Simulation summary

1. orthorhombic MnFeP (Pnma): DFT-r2SCAN rms displacement at 298 K (P, a) 0.062 Å, rms displacement at 298 K (P, b) 0.059 Å, rms displacement at 298 K (P, c) 0.062 Å
2. TlICl6 (R-3m): WC volume 31 Å³/atom